- Nb₁₂VSn₃ (Pmmm): r2SCAN log moment slope with log volume 7.50, hydrostatic bulk modulus 171 GPa
- rutile SnO2 (P42/mnm), Ga on Sn's site next to a vacancy of O: HSE06 net spin moment (charge +2) 1 μB, net spin moment (charge +1) 0 μB
- Co₃NiSb₁₂ (R-3): r2SCAN site moments (Co) 0.22 μB, site moments (Ni) 0.16 μB
- β-MoGe2 (I4/mmm), at 300 K: r2SCAN cubic forces at classical thermal displacements percent of harmonic 13, four phonon percent of heat carrying phonons scattering 14, tunnelling percent of conductivity 1